First-principles data

formula, space group, theory, N(EF) [per eV per atom]
NiAgZn2, P4/mmm, r²SCAN, 0.33